Q: What does r²SCAN give for intermetallic Y2Pt2In3 [C2/m, #12]?
A: The Y-4d N(E_F) per eV per Y atom is 1.06, the Pt-5d N(E_F) per eV per Pt atom is 0.32, the In-5s N(E_F) per eV per In atom is 0.047 and the In-5p N(E_F) per eV per In atom is 0.55.

Task: estimate the r2SCAN+rVV10 result for C8H6Br4 [P-1, #2].
Answer: shear modulus 4.1 GPa, Young's modulus (Y) 11.1 GPa, Poisson's ratio 0.34, crystal density 2.71 g/cm^3, hydrostatic bulk modulus 10.8 GPa and universal elastic anisotropy (A_U) 3.0

Task: estimate the r²SCAN result for K3RhF6 (potassium rhodium fluoride) [C2/m, #12].
Answer: calculated bandgap energy 2.82 eV

Task: estimate the r²SCAN result for Ba3SrGe2O8 [P-3m1, #164].
Answer: electron band mass 0.41 mₑ

Q: What does the relaxation of a second structure type (r2SCAN+rVV10) give for NaCdAs (sodium cadmium arsenide) [P4/nmm, #129]?
A: The calculated E_g^KS(half-Heusler) − E_g^KS(initial phase) is -0.31 eV and the [V(half-Heusler) − V(initial)]/V(initial) is -0.5 %.

Task: estimate the r²SCAN result for the (110) surface of alpha-strontium metasilicate (half a plane of Sr termination above O).
Answer: occupied surface-state level above the bulk VBM 0.92 eV, E_CBM − E_SS (lowest unoccupied surface state) 0.67 eV and half the trace of the surface stress tensor (tensile positive) -0.1 N/m

Q: What does r2SCAN+rVV10 with HSE06 band edges give for the phosphorus vacancy (V_P) in Sr2CaP2 (strontium calcium phosphide) [Ibam, #72]?
A: The (2+/+) double donor level above the valence band is 0.75 eV, the (2+/+) double donor level below the conduction band is 1.21 eV, the (+/0) donor level above the valence band is 1.56 eV and the (+/0) donor level below the conduction band is 0.41 eV.

Task: estimate the GGA-PBEsol result for InGa2AlAsSb3 [Cm, #8].
Answer: bulk elastic modulus 53 GPa